BaAl2Si3O4N4 (Cmc21), mobile electrons by HSE06 with spin–orbit coupling -> Seebeck coefficient S at T = 300 K and doping concentration 1e+18 cm⁻³ -419 μV K⁻¹, Seebeck coefficient S at T = 300 K and doping concentration 1e+19 cm⁻³ -227 μV K⁻¹, Seebeck coefficient S at T = 300 K and doping concentration 1e+20 cm⁻³ -76 μV K⁻¹
Ag3Cu3P2S8 (P1), p-type carriers by HSE06 with spin–orbit coupling -> Seebeck coefficient S at T = 300 K and doping concentration 1e+18 cm⁻³ 468 μV K⁻¹, Seebeck coefficient S at T = 300 K and doping concentration 1e+19 cm⁻³ 274 μV K⁻¹, Seebeck coefficient S at T = 300 K and doping concentration 1e+20 cm⁻³ 111 μV K⁻¹, Seebeck coefficient S at T = 300 K and doping concentration 1e+21 cm⁻³ 57 μV K⁻¹
Heusler Ru2VGa, mobile electrons by r²SCAN with spin–orbit coupling (remark: The undoped crystal's own electrons and holes change the coefficient by 10 μV/K or more up to 10²¹ per cm³ at 300 K, up to 10²¹ at 600 K and up to 10²¹ at 900 K, and the second set's often at heavier doping and lower temperature too. Those values, of which some even have their sign reversed, hang on the overlap, and on giving electrons and holes the same relaxation time. HSE06 gives these bands no gap) -> Seebeck coefficient S at T = 300 K and doping concentration 1e+18 cm⁻³ 1 μV K⁻¹, Seebeck coefficient S at T = 300 K and doping concentration 1e+19 cm⁻³ 1 μV K⁻¹, Seebeck coefficient S at T = 300 K and doping concentration 1e+20 cm⁻³ 0 μV K⁻¹, Seebeck coefficient S at T = 300 K and doping concentration 1e+21 cm⁻³ -3 μV K⁻¹
MgCdTe2 (P-4m2), electrons by r²SCAN with spin–orbit coupling -> Seebeck coefficient S at T = 300 K and doping concentration 1e+18 cm⁻³ -259 μV K⁻¹, Seebeck coefficient S at T = 300 K and doping concentration 1e+19 cm⁻³ -98 μV K⁻¹, Seebeck coefficient S at T = 300 K and doping concentration 1e+20 cm⁻³ -29 μV K⁻¹
Bi2Sb2Te3Se3 (R3m), holes by HSE06 with spin–orbit coupling -> Seebeck coefficient S at T = 300 K and doping concentration 1e+18 cm⁻³ 135 μV K⁻¹, Seebeck coefficient S at T = 300 K and doping concentration 1e+20 cm⁻³ 102 μV K⁻¹
CdSnGeAsP (P1), mobile electrons by HSE06 with spin–orbit coupling -> Seebeck coefficient S at T = 300 K and doping concentration 1e+18 cm⁻³ -83 μV K⁻¹, Seebeck coefficient S at T = 300 K and doping concentration 1e+19 cm⁻³ -168 μV K⁻¹, Seebeck coefficient S at T = 300 K and doping concentration 1e+20 cm⁻³ -80 μV K⁻¹, Seebeck coefficient S at T = 300 K and doping concentration 1e+21 cm⁻³ -28 μV K⁻¹
PtSiSb (Pbca), holes by HSE06 with spin–orbit coupling -> Seebeck coefficient S at T = 300 K and doping concentration 1e+18 cm⁻³ 487 μV K⁻¹, Seebeck coefficient S at T = 300 K and doping concentration 1e+19 cm⁻³ 296 μV K⁻¹, Seebeck coefficient S at T = 300 K and doping concentration 1e+20 cm⁻³ 144 μV K⁻¹, Seebeck coefficient S at T = 300 K and doping concentration 1e+21 cm⁻³ 43 μV K⁻¹
ordered BeTe0.75Se0.25 (P-4m2), p-type carriers by HSE06 with spin–orbit coupling -> Seebeck coefficient S at T = 300 K and doping concentration 1e+18 cm⁻³ 380 μV K⁻¹, Seebeck coefficient S at T = 300 K and doping concentration 1e+19 cm⁻³ 204 μV K⁻¹, Seebeck coefficient S at T = 300 K and doping concentration 1e+20 cm⁻³ 95 μV K⁻¹, Seebeck coefficient S at T = 300 K and doping concentration 1e+21 cm⁻³ 21 μV K⁻¹
ordered AgTe0.5S1.5 (Cc), p-type carriers by HSE06 with spin–orbit coupling -> Seebeck coefficient S at T = 300 K and doping concentration 1e+18 cm⁻³ 609 μV K⁻¹, Seebeck coefficient S at T = 300 K and doping concentration 1e+19 cm⁻³ 411 μV K⁻¹, Seebeck coefficient S at T = 300 K and doping concentration 1e+20 cm⁻³ 222 μV K⁻¹, Seebeck coefficient S at T = 300 K and doping concentration 1e+21 cm⁻³ 86 μV K⁻¹
Ag2SiS3 (Cc), p-type carriers by HSE06 with spin–orbit coupling -> Seebeck coefficient S at T = 300 K and doping concentration 1e+18 cm⁻³ 704 μV K⁻¹, Seebeck coefficient S at T = 300 K and doping concentration 1e+19 cm⁻³ 506 μV K⁻¹, Seebeck coefficient S at T = 300 K and doping concentration 1e+20 cm⁻³ 312 μV K⁻¹, Seebeck coefficient S at T = 300 K and doping concentration 1e+21 cm⁻³ 137 μV K⁻¹
Sr2(O2)F2 (C2/m), holes by r²SCAN with spin–orbit coupling -> Seebeck coefficient S at T = 300 K and doping concentration 1e+18 cm⁻³ 663 μV K⁻¹, Seebeck coefficient S at T = 300 K and doping concentration 1e+19 cm⁻³ 464 μV K⁻¹, Seebeck coefficient S at T = 300 K and doping concentration 1e+20 cm⁻³ 266 μV K⁻¹, Seebeck coefficient S at T = 300 K and doping concentration 1e+21 cm⁻³ 80 μV K⁻¹
In2Se2S (C2/m), mobile electrons by HSE06 with spin–orbit coupling -> Seebeck coefficient S at T = 300 K and doping concentration 1e+18 cm⁻³ -265 μV K⁻¹, Seebeck coefficient S at T = 300 K and doping concentration 1e+19 cm⁻³ -102 μV K⁻¹, Seebeck coefficient S at T = 300 K and doping concentration 1e+20 cm⁻³ -59 μV K⁻¹
Na2P2S6 (P21/m), mobile electrons by r²SCAN with spin–orbit coupling -> Seebeck coefficient S at T = 300 K and doping concentration 1e+18 cm⁻³ -652 μV K⁻¹, Seebeck coefficient S at T = 300 K and doping concentration 1e+19 cm⁻³ -454 μV K⁻¹, Seebeck coefficient S at T = 300 K and doping concentration 1e+20 cm⁻³ -257 μV K⁻¹, Seebeck coefficient S at T = 300 K and doping concentration 1e+21 cm⁻³ -75 μV K⁻¹
lithium yttrium fluoride (I41/a), mobile electrons by r²SCAN with spin–orbit coupling (remark: The electrons are so heavy that they may hop rather than move in bands, which the calculation assumes) -> Seebeck coefficient S at T = 300 K and doping concentration 1e+18 cm⁻³ -827 μV K⁻¹, Seebeck coefficient S at T = 300 K and doping concentration 1e+19 cm⁻³ -629 μV K⁻¹, Seebeck coefficient S at T = 300 K and doping concentration 1e+20 cm⁻³ -431 μV K⁻¹, Seebeck coefficient S at T = 300 K and doping concentration 1e+21 cm⁻³ -233 μV K⁻¹